First-principles data

Crystal & Symmetry & Method & Unit cell volume [Å³] & Number of atoms in the cell & Volume per atom [Å³] \\
\hline
NiSn$_{4}$ & Ccce, #68 & r²SCAN & 455.5 & 20 & 22.77 \\
HfO$_{8}$P$_{2}$Sr & P$\bar{3}$, #147 & PBEsol & 165.8 & 12 & 13.82 \\